Formula & Symmetry & Method & Directionally averaged linear coefficient of thermal expansion (CTE) at 300 K [×10⁻⁶ K⁻¹] & Grüneisen parameter at 300 K & Constant-pressure heat capacity at 300 K [J/(mol K)] & Third-law entropy at 298.15 K [J/(mol K)] \\
\hline
Pt₄ScY₃Sb₄ & P4̄3m & PBEsol & 9.280 & 1.805 & 291.5 & 449.9 \\